{"formula": "La16CuIr7O48", "sg": "P-1", "xc": "r²SCANh", "cell volume (Z = 1) [Å³]": 1047}
{"formula": "LuAg3Te3", "sg": "P-31m", "xc": "r²SCAN+rVV10", "cell volume (14 atoms) [Å³]": 375.6, "volume per atom [Å³]": 26.83}